{"compound": "AsCo2", "space_group": "I4/mmm", "method": "r2SCAN", "cell volume V [Å³]": 75.62, "number of atoms in the cell": 6}
{"compound": "Fe3Ni5", "space_group": "Cmmm", "method": "r2SCAN", "conventional cell volume [Å³]": 176.2, "number of atoms in the cell": 16}
{"compound": "AlTi", "space_group": "R-3m", "method": "MACE-MPA-0 (machine-learned potential)", "cell volume (hexagonal axes, Z = 3) [Å³]": 99.82, "volume per atom [Å³]": 16.64}
{"compound": "O4SbSc", "space_group": "I41/a", "method": "r2SCAN+rVV10", "unit cell volume (48 atoms) [Å³]": 563.5}
{"compound": "Mn6NiZnC2", "space_group": "Fm-3m", "method": "r2SCAN", "volume of the unit cell [Å³]": 483.6, "number of formula units Z": 4}
{"compound": "Al7InN8", "space_group": "Cm", "method": "r2SCAN", "unit-cell volume (32 atoms) [Å³]": 351.7, "volume per atom [Å³]": 10.99}
{"compound": "Fe2NiPdPt2", "space_group": "P4mm", "method": "SCAN+rVV10", "cell volume [Å³]": 78.89, "number of formula units Z": 1, "volume per atom [Å³]": 13.15}
{"compound": "CsHSe", "space_group": "P-1", "method": "PBEsol", "unit cell volume (6 atoms) [Å³]": 194.5}
{"compound": "pyrite-type NiAs2", "space_group": "Pa-3", "method": "PET-OMat-S (machine-learned potential)", "unit-cell volume (Z = 4) [Å³]": 194.0}
{"compound": "Ge2LuNi2", "space_group": "I4/mmm", "method": "PBE", "unit-cell volume (10 atoms) [Å³]": 158.7, "volume per atom [Å³]": 15.87}
{"compound": "Ag5Ge", "space_group": "R32", "method": "PBEsol", "cell volume (hexagonal axes) [Å³]": 300.6, "number of formula units Z": 3}
{"compound": "AlGaIr2", "space_group": "Fm-3m", "method": "LDA", "unit cell volume [Å³]": 213.7, "number of formula units Z": 4, "volume per atom [Å³]": 13.36}
{"compound": "CsPt2S3", "space_group": "R-3m", "method": "optB86b-vdW", "unit-cell volume (hexagonal axes, 36 atoms) [Å³]": 914.8}
{"compound": "Al3Hf2Ru", "space_group": "R-3m", "method": "LAK", "cell volume (hexagonal axes) [Å³]": 306.0, "number of atoms in the cell": 18, "volume per atom [Å³]": 17.00}
{"compound": "orthorhombic ClKO4", "method": "HSEsol", "unit cell volume [Å³]": 358.6, "number of atoms in the cell": 24}
{"compound": "Hg6SSeTe4", "space_group": "C222", "method": "PET-MAD-S 1.6+D3(BJ) (machine-learned potential)", "unit cell volume [Å³]": 774.4, "number of formula units Z": 2, "volume per atom [Å³]": 32.27}
{"compound": "BiBr2LaO2", "space_group": "P4mm", "method": "HSE06+D3", "unit cell volume [Å³]": 127.8, "number of atoms in the cell": 6}
{"compound": "Mo3S4Te2", "space_group": "P3m1", "method": "SCAN+rVV10", "cell volume [Å³]": 186.9, "number of atoms in the cell": 9}
{"compound": "Al6NbW", "space_group": "P4/mmm", "method": "PET-MAD-S 1.6 (machine-learned potential)", "unit-cell volume (Z = 1) [Å³]": 122.0, "volume per atom [Å³]": 15.25}
{"compound": "MnSc4", "space_group": "C2/m", "method": "r2SCAN", "conventional cell volume (20 atoms) [Å³]": 454.0, "volume per atom [Å³]": 22.70}
{"compound": "LiMoO4Rb", "space_group": "P3", "method": "r2SCAN+U", "unit cell volume [Å³]": 122.3, "number of atoms in the cell": 7}
{"compound": "GeS", "space_group": "P213", "method": "r2SCAN", "unit-cell volume (Z = 4) [Å³]": 185.3}
{"compound": "Au2BiSbSr2", "space_group": "P-4m2", "method": "PBEsol", "unit cell volume [Å³]": 170.9, "number of formula units Z": 1}
{"compound": "BGaNbTa", "space_group": "P-3m1", "method": "r2SCAN", "unit cell volume [Å³]": 119.9, "number of formula units Z": 2, "volume per atom [Å³]": 14.99}